AcOsSi3 (#107) by r²SCAN -> plasma energy ħω_p (r2SCAN) 4.05 eV, ρ(300 K) for 8 nm × 8 nm wire from r2SCAN 40.9 μΩ-cm, resistivity due to phonon scattering at 77 K, calculated with Ziman's formula 4.86 μΩ-cm, r2SCAN phonon-limited TCR at room temperature 0.38 % per K, Drude relaxation time at room temperature (r2SCAN) 8.5 fs, ratio of the largest to the smallest principal resistivity calculated with r2SCAN 1.5
AcAg (#221) by r²SCAN -> plasma energy ħω_p (r2SCAN) 5.21 eV, ρ(300 K) for 8 nm × 8 nm wire from r2SCAN 28.1 μΩ-cm, phonon-limited resistivity at 77 K from the Ziman formula (r2SCAN) 4.13 μΩ-cm, r2SCAN phonon-limited TCR at room temperature 0.338 % per K, τ_Drude(300 K) 10.2 fs, ratio of the largest to the smallest principal resistivity calculated with r2SCAN 1
L12 lanthanum tristannide (#221) by r²SCAN -> plasma energy ħω_p (r2SCAN) 7.21 eV, ρ(300 K) for 8 nm × 8 nm wire from r2SCAN 39.3 μΩ-cm, resistivity due to phonon scattering at 77 K, calculated with Ziman's formula 6.01 μΩ-cm, r2SCAN phonon-limited TCR at room temperature 0.34 % per K, Drude relaxation time at room temperature (r2SCAN) 3.5 fs, ratio of the largest to the smallest principal resistivity calculated with r2SCAN 1
LiRhSb (P4/nmm) by r²SCAN -> plasma energy ħω_p (r2SCAN) 4.19 eV, ρ(300 K) for 8 nm × 8 nm wire from r2SCAN 55.8 μΩ-cm, phonon-limited resistivity at 77 K from the Ziman formula (r2SCAN) 8.79 μΩ-cm, r2SCAN phonon-limited TCR at room temperature 0.353 % per K, Drude relaxation time at room temperature (r2SCAN) 6.1 fs, ρ_max/ρ_min over crystal directions 1.38
AlC2Hf3 MAX phase by r²SCAN -> plasma energy ħω_p (r2SCAN) 3.69 eV, ρ(300 K) for 8 nm × 8 nm wire from r2SCAN 28.8 μΩ-cm, phonon-limited resistivity at 77 K from the Ziman formula (r2SCAN) 2.81 μΩ-cm, r2SCAN phonon-limited TCR at room temperature 0.392 % per K, Drude relaxation time at room temperature (r2SCAN) 17.7 fs, ratio of the largest to the smallest principal resistivity calculated with r2SCAN 4.66